Computed values

## CeGa (Cmcm, #63)
DFT-r2SCAN results
on-site magnetic moment m_Ce: 1.01 μ_B

## Fr2NaEuCl6 (Fm-3m)
r2SCAN+rVV10 results
on-site magnetic moment m_Eu: 6.11 μ_B
on-site magnetic moment m_Cl: -0.03 μ_B

## CrNi3Pd (P-1, #2)
DFT-r2SCAN results
on-site magnetic moment m_Pd: 0.13 μ_B